Calculated properties

At the DFT (r2SCAN) level, cubic Cs₂CdZnF₆ in Fm-3m shows a cell volume V (40 atoms) of 652.6 Å³.